Formula, Space group, Theory, net spin moment [Bohr magnetons per atom]
Hf1 S2 Se1, P2_1/m, r2SCAN+D4, 0.00
B1 C5 La1, Amm2, r2SCAN meta-GGA, 0.00
Cl3 Ge1 H3 O1, R3, r2SCAN+D4, 0.00
Nb2CuC, P63/mmc, r2SCAN meta-GGA, 0.00
Ni3O4, C2/m, r2SCAN+U, 0.57
As1 Cs1 O3, C222_1, r2SCAN meta-GGA, 0.00
YTe5, Cmcm, r2SCAN+rVV10, 0.00
K5Sc3Mo2S10 (potassium scandium molybdenum sulfide), C2/m, r2SCAN+rVV10, 0.00
Hf9Mo4Ge, P63/mmc, r2SCAN meta-GGA, 0.00
Cu1 K2 La1 Nb1 O7, I4mm, r2SCAN meta-GGA, 0.02
CaMg3Te4 (calcium magnesium telluride), P-43m, r2SCAN meta-GGA, 0.00
KSrAs (potassium strontium arsenide), Pnma, r2SCAN+rVV10, 0.00
Zr3NbCuAl, C2, DFT (PBE), 0.00
intermetallic CsCd2, Cmcm, r2SCAN meta-GGA, 0.00
intermetallic BaMgSn3, Pnma, r2SCAN meta-GGA, 0.00
intermetallic ZrPt, Pmma, r2SCAN+rVV10, 0.00
LuCoB2 (lutetium cobalt boride), Pnma, r2SCAN meta-GGA, 0.00
Ca2 Ga1 Ge1 N1, P2_1/m, r2SCAN meta-GGA, 0.00
PdHfS2 (palladium hafnium sulfide), Pnma, r2SCAN meta-GGA, 0.00
Li1 P2 Sb1 Se6, P2_1, r2SCAN meta-GGA, 0.00
Ba3Ge3I2, C2/m, r2SCAN+rVV10, 0.00
As2 Ga2 Na2 O1, P-6m2, r2SCAN meta-GGA, 0.00
Sr2YAgSe4 (strontium yttrium silver selenide), Cmmm, r2SCAN meta-GGA, 0.00
LuAgCdSe3 (lutetium silver cadmium selenide), Imm2, r2SCAN+rVV10, 0.00